Computed values

r²SCAN run on tetragonal Au4In2Pd (space group I4/mmm) finished: calculated band gap = 0.00 eV
HSE run on InGaAs2(112) [zincblende (110)] on top of InGaP2(112) [zincblende (110)], fit 2 (remark: not checked against measurements) finished: valence offset (film less substrate) = 0.48 eV, conduction offset (film less substrate) = -0.73 eV